Calculated properties

compound & symmetry & functional & remark & result \\
\hline
ZrV$_2$C$_2$ & R-3m & PET-OMAD-S (machine-learned potential) & - & unit cell volume (hexagonal axes, Z = 3) 172.1 Å³ \\
ZnIn9Bi2 & P4/mmm & r²SCAN & - & unit cell volume 321.8 Å³; number of atoms in the cell 12 \\
YAl$_3$ & Fm-3m & PW91 & - & unit cell volume 324.4 Å³; number of atoms in the cell 16; volume per atom 20.27 Å³ \\
NaVI$_3$ & P6$_3$/mmc & r²SCAN & not the ground state & unit cell volume 376.4 Å³; number of formula units Z 2 \\
Ba$_9$Nb$_2$(N$_3$)N$_9$ & P-1 & r²SCAN & - & unit cell volume 967.8 Å³; number of atoms in the cell 46 \\
AgGaSe$_2$ & R-3m & optB88-vdW & - & unit cell volume (hexagonal axes) 295.2 Å³; number of atoms in the cell 12 \\
half-Heusler LiMgSb & - & r²SCAN & - & unit cell volume (Z = 4) 291.7 Å³ \\
TbBr3 & P63/mmc & r2SCAN+rVV10 & - & unit cell volume (8 atoms) 300.7 Å³; volume per atom 37.59 Å³ \\
VMoSi$_4$ & C2/m & HSE12 & - & unit cell volume 153.2 Å³; number of formula units Z 2; volume per atom 12.77 Å³ \\
Ti$_4$Sb$_7$Se$_{17}$ & P-1 & r2SCAN+D4 & - & unit cell volume (56 atoms) 1488 Å³ \\
WNi$_3$ & P6$_3$/mmc & PET-OMat-S (machine-learned potential) & - & unit cell volume (Z = 2) 95.19 Å³ \\
Zn4SeS3 & P-43m & LDA & - & unit cell volume (8 atoms) 155.6 Å³ \\
Sc$_2$As$_2$STe$_5$ & R3m & BEEF-vdW & - & unit cell volume (hexagonal axes) 868.1 Å³; number of formula units Z 3 \\
PtS$_2$ & Pnnm & PBEsol & - & unit cell volume 105.1 Å³; number of formula units Z 2 \\
Ru2SiGe3 & P3m1 & optPBE-vdW & - & unit cell volume 105.4 Å³; number of atoms in the cell 6 \\
MoNiIrSi2 & Pbcm & r²SCAN & - & unit cell volume (Z = 4) 263.0 Å³ \\